Computed values

Task: estimate the HSE06 + SOC result for electron carriers in rutile MgF2.
Answer: peak thermoelectric power factor per relaxation time at 300 K 3.1 ×10¹⁰ W/(m K² s), peak thermoelectric power factor per relaxation time at 600 K 8.6 ×10¹⁰ W/(m K² s) and peak thermoelectric power factor per relaxation time at 900 K 16 ×10¹⁰ W/(m K² s)

Task: estimate the DFT-LDA result for monoclinic ordered Sn0.75Ge0.25Se (Pm, monoclinic) (-2.25% [010] uniaxial strain).
Answer: cell volume per atom 24.6 A^3/atom

Q: What does r2SCAN meta-GGA give for orthorhombic W3C2 (Pnma, orthorhombic)?
A: The formation enthalpy is 0.06 eV atom⁻¹.

Q: What does r2SCAN+rVV10 give for triclinic C6H18CoHgN4S5Sb2 (P-1, triclinic)?
A: The average Bader volume of S is 30.3 Å3.

Q: What does r2SCAN meta-GGA give for tetragonal ScHfRuRh (P4mm, tetragonal)?
A: The Hf quadrupolar coupling magnitude is 236 MHz, the Hf NQR frequency ν_NQR (highest line) is 50.6 MHz, the Vzz at the Ru nucleus is 2.30 ×10²¹ V/m², the EFG asymmetry (Ru) is 0.00, the Ru quadrupolar coupling magnitude is 25.5 MHz and the Ru NQR frequency ν_NQR (highest line) is 7.66 MHz.

Task: estimate the GGA-PBEsol result for orthorhombic Ru2TaVO8 (Imm2, orthorhombic) (+2.4% biaxial strain parallel to (010)).
Answer: cell volume per atom 10.8 A^3/atom

Task: estimate the phonons at Γ and the response to a field (r2SCAN) result for stannite Cu2ZnSiTe4 (I-42m, tetragonal) (temperature: 900, bands: hse06, carriers: electrons, doping: 19).
Answer: static relative permittivity supplied to AMSET 12.9 and effective polar optical phonon energy 24 meV

Q: What does r2SCAN+rVV10 shifted to the HSE06 gap give for Al2Se3 (P21/c)?
A: The optical absorption edge at 1 μm⁻¹ (direct transitions only) is 3.64 eV, the calculated absorption onset relative to the band gap is 0.17 eV, the optical absorption edge at 10 μm⁻¹ (direct transitions only) is 4.01 eV, the direct absorption coefficient at 589 nm is 0.00 per μm and the limiting efficiency of a 0.5-micrometre-thick solar cell based on the direct absorption spectrum is 0.8 %.

Q: What does r2SCAN meta-GGA give for orthorhombic Ni8Ge2B3 (Pmmn, orthorhombic)?
A: The Ni 3d electron count per atom (filled states) is 8.8, the nickel 3d band centre (filled states only, Fermi level at zero) is -2.42 eV, the Ge 4s electron count per atom (filled states) is 1.5, the germanium 4s band centre (filled states only, Fermi level at zero) is -9.97 eV, the Ge 4p electron count per atom (filled states) is 3.1 and the germanium 4p band centre (filled states only, Fermi level at zero) is -4.75 eV.

Q: What does r2SCAN+rVV10 give for orthorhombic Ba2GaTe (Cmcm, orthorhombic)?
A: The Vzz at the Ga nucleus is 4.58 ×10²¹ V/m², the EFG asymmetry (Ga) is 0.52, the Ga quadrupolar coupling magnitude is 18.9 MHz, the Ga NQR frequency ν_NQR (highest line) is 9.88 MHz, the Vzz at the Te nucleus is 1.90 ×10²¹ V/m² and the EFG asymmetry (Te) is 0.73.

Q: What does r2SCAN+rVV10 give for the Fm-3m TiN(100)/Imma Zn2SnO4(001) [spinel (100)] interface?
A: The shortest nearest-neighbour distance across the interface is 2.15 angstrom and the interface dipole is -0.893 eV.

Q: What does r2SCAN+U give for rhombohedral Nb3Mo(PO4)6 (R3, rhombohedral)?
A: The mean local plus induced spin moment per Mo atom is 3 Bohr magnetons.

Q: What does r2SCAN meta-GGA give for tetragonal ZnIrTaO6 (P42nm, tetragonal) (temperature: 300 K)?
A: The median mean free path Λ of thermal energy carriers is 39 nm, the median velocity of the phonons responsible for heat conduction is 2.8 km s⁻¹ and the median relaxation time of heat-carrying phonons is 11 ps.

Q: What does r2SCAN meta-GGA give for tetragonal Zr4FeRh3 (P4/mmm, tetragonal)?
A: The density of states at the Fermi energy is 0.66 per eV per atom.

Q: What does r2SCAN+rVV10 give for the I-4 Ti3Ge(110)/R-3m CdCN2(01-12) interface (remark: this method failed a lab check: work of separation)?
A: The work per unit area to separate the interface into two free surfaces is 1.95 J m⁻².

Q: What does r2SCAN+rVV10 give for Fr2NbCl6 (Fm-3m)?
A: The magnetization is 0.042 T.

Q: What does Stillinger-Weber (force field) give for orthorhombic CdHg2S3 (Imm2, orthorhombic)?
A: The cell volume per atom is 25.0 A^3/atom.

Q: What does r2SCAN+rVV10 give for rhombohedral PrInS2 (R-3m, rhombohedral)?
A: The cell volume per atom is 27.7 A^3/atom.

Task: estimate the r2SCAN meta-GGA result for tetragonal ordered Zr4.5Ti0.5In (P4/mmm, tetragonal).
Answer: spectral reflectance R(λ) at 450 nm 54 %, spectral reflectance R(λ) at 550 nm 57 %, spectral reflectance R(λ) at 633 nm 60 % and spectral reflectance R(λ) at 650 nm 61 %

Q: What does r2SCAN meta-GGA give for orthorhombic Th8Zn5Ga3Si10 (Amm2, orthorhombic)?
A: The formation enthalpy is -0.60 eV atom⁻¹.

Q: What does r2SCAN+U give for tetragonal PbVF5 (I4/m, tetragonal)?
A: The cell volume per atom is 14.3 A^3/atom.

Q: What does r2SCAN meta-GGA give for CaSiP2 (C2/c)?
A: The minimum Si–P interatomic distance is 2.22 angstrom and the minimum Ca–P interatomic distance is 2.88 angstrom.

Q: What does r2SCAN with HSE06 band edges give for crystalline NbAlN2 on a-Al2O3, with 2 interfacial O atoms per nm² (remark: a learned potential made the glass; doubtful)?
A: The EF − Ev at the interface is 4.703 eV.

Q: What does HSE06 hybrid DFT give for orthorhombic CsLaHgTe3 (Cmcm, orthorhombic)?
A: The calculated energy band gap is 1.83 eV.